DFT results

Calculations on SnSi2O6 in C2 with MACE-MPA-0 (machine-learned potential) yield a cell volume V (18 atoms) of 268.1 Å³.
Calculations on Hg2STe in P-4m2 with r2SCAN+rVV10 yield a conventional cell volume of 120.8 Å³ and a number of formula units Z of 1.